DFT results

Y2RuAl4Ge2 (I4/mmm) by DFT-r2SCAN -> real dielectric function ε1(633 nm) 2.4, dielectric loss factor ε″ at 633 nm wavelength 14